Simulation summary

Mg2MnPd6 (Pnma, orthorhombic) by r²SCAN -> magnetic moment per formula unit 0.00 μB
Cl3Na (Cmcm, orthorhombic) by r²SCAN -> magnetic moment per formula unit 0.00 μB